## YCuO2 (space group C2/m)
DFT (r2SCAN) results
unit cell volume: 122.5 Å³
number of formula units Z: 2

## TaSe4 (space group P4/mcc)
MACE-MPA-0 (machine-learned potential) results
cell volume (Z = 2): 229.7 Å³

## TiNb5 (space group P-6m2)
DFT (r2SCAN) results
cell volume: 108.8 Å³
number of formula units Z: 1

## NbWMoSi6 (space group Fmm2)
DFT-PBEsol results
unit cell volume: 492.8 Å³
number of formula units Z: 4

## C4H4S2 (space group P2_1)
rVV10 results
cell volume (Z = 2): 275.1 Å³

## ordered Zn2PbSe2Te0.5S0.5 (space group Cm)
PET-MAD-S 1.6 (machine-learned potential) results
cell volume (24 atoms): 671.8 Å³
volume per atom: 27.99 Å³

## AuRh (space group P-6m2)
HISS results
cell volume: 32.37 Å³
number of atoms in the cell: 2

## Ta5S8 (space group C2/m)
r2SCAN+rVV10 results
unit cell volume: 467.2 Å³
number of formula units Z: 2

## phosphorus (space group I4/mmm)
optB86b-vdW results
unit cell volume (16 atoms): 241.8 Å³

## CsRb2I3 (space group P-3m1)
DFT (LDA) results
unit cell volume (Z = 1): 274.7 Å³

## orthorhombic perovskite SrOsO3
DFT (r2SCAN) results
cell volume V (Z = 4): 246.6 Å³
volume per atom: 12.33 Å³

## Co2Pd2Ni3 (space group Imm2)
PET-OMat-S (machine-learned potential) results
volume of the conventional unit cell: 170.8 Å³
number of atoms in the cell: 14
volume per atom: 12.20 Å³